Computed values

Within PBE, for the best-conducting or the mean polarisation, LiSrBiTe (I4/mmm) (wavelength: 633, thickness: 10) is found to have a lowest plasmon energy (best-conducting or mean polarization) of 2.06 eV. Within r2SCAN+rVV10, for the best-conducting or the mean polarisation, NaCu6Se4 (R-3m) is found to have a lowest plasmon energy (best-conducting or mean polarization) of 1.12 eV.